At the DFT (r2SCAN) level, the rock-salt OSc (100) surface shows a r2SCAN molecular adsorption energy of H₂ of -0.09 eV.